First-principles data

orthorhombic SnSe (Pnma), N_Se
functional: HSE
transition level above valence band (0/-1): 0.00 eV
transition level below conduction band (0/-1): 1.04 eV

CaLaGa3S7 (P2_1), N_S, at (0.3, 0.62, 0.73), Wyckoff 2a
functional: r2SCAN with HSE06 band edges
remark: further charges may be stable
transition level above valence band (0/-1): 0.61 eV
transition level below conduction band (0/-1): 2.73 eV

AgGaSiS4 (I-4), Al_Si
functional: HSE
remark: further charges may be stable
transition level above valence band (+1/0): 0.00 eV
transition level below conduction band (+1/0): 3.56 eV
transition level above valence band (0/-1): 0.40 eV
transition level below conduction band (0/-1): 3.16 eV

MgGeP2 (I-42d), P vacancy
functional: HSE
remark: further charges may be stable
transition level above valence band (+3/+1): 0.13 eV
transition level below conduction band (+3/+1): 1.98 eV
transition level above valence band (+1/0): 0.76 eV
transition level below conduction band (+1/0): 1.35 eV
transition level above valence band (0/-1): 1.09 eV
transition level below conduction band (0/-1): 1.01 eV

LiCuCO3 (P21/c), Mg on Cu's site
functional: r2SCAN with HSE06 band edges
remark: further charges may be stable
transition level above valence band (+1/-1): 2.18 eV
transition level below conduction band (+1/-1): 1.38 eV

CdZnSe2 (Pmn21), Li on Cd's site
functional: r2SCAN+rVV10 with HSE06 band edges
transition level above valence band (0/-1): 0.07 eV
transition level below conduction band (0/-1): 1.78 eV

Ba2Bi2O5 (P2_1/c), Sn_Bi
functional: HSE
transition level above valence band (+1/-1): 1.87 eV
transition level below conduction band (+1/-1): 1.14 eV

pyrochlore Sc2Si2O7, Zr_Sc
functional: r2SCAN with HSE06 band edges
transition level above valence band (+1/0): 4.66 eV
transition level below conduction band (+1/0): 1.02 eV
transition level above valence band (0/-1): 4.88 eV
transition level below conduction band (0/-1): 0.79 eV

H-type La2Si2O7, H_i
functional: HSE
transition level above valence band (+1/-1): 4.33 eV
transition level below conduction band (+1/-1): 2.55 eV

monoclinic HfO2 (P21/c), Si on Hf's site
functional: r2SCAN with HSE06 band edges
remark: further charges may be stable
transition level above valence band (0/-1): 4.42 eV
transition level below conduction band (0/-1): 1.27 eV
transition level above valence band (-1/-2): 4.91 eV

Cu2CdSnTe3S (Cm), F_Te, on the 4b lattice site at 0.13, 0.25, 0.76
functional: r2SCAN+rVV10 with HSE06 band edges
transition level above valence band (+1/-1): 0.42 eV
transition level below conduction band (+1/-1): 0.30 eV

ordered MgTe0.5Se0.5 (Cm), Te_i
functional: DD-RSH-CAM
transition level above valence band (+2/0): 1.14 eV
transition level below conduction band (+2/0): 2.61 eV

MgZn2S3 (Imm2), Mg on Zn's site
functional: DD-RSH-CAM
remark: further charges may be stable
transition level above valence band (+2/0): 0.11 eV
transition level below conduction band (+2/0): 4.42 eV

β-RbNdMo2O8, Nd_Mo
functional: r2SCAN with HSE06 band edges
remark: 4f levels left out
transition level above valence band (0/-1): 3.06 eV
transition level below conduction band (0/-1): 2.07 eV
transition level above valence band (-1/-2): 3.33 eV
transition level below conduction band (-1/-2): 1.80 eV
transition level above valence band (-2/-3): 3.97 eV
transition level below conduction band (-2/-3): 1.16 eV

2H-MoS2, Ta_Mo
functional: r2SCAN+rVV10 with HSE06 band edges
transition level above valence band (0/-1): 0.09 eV

MoO3 (P6_3/m), W_Mo
functional: HSE
remark: further charges may be stable
transition level above valence band (+3/+2): 0.54 eV
transition level below conduction band (+3/+2): 3.78 eV
transition level above valence band (+2/0): 0.74 eV
transition level below conduction band (+2/0): 3.58 eV